First-principles data

InGaAl₂N₄ (Amm2, orthorhombic), under biaxial strain of -1% in the (001) plane / r2SCAN / longest distance from In to its first shell of neighbours 2.109 Å / strain normal to the (001) plane 1.119 %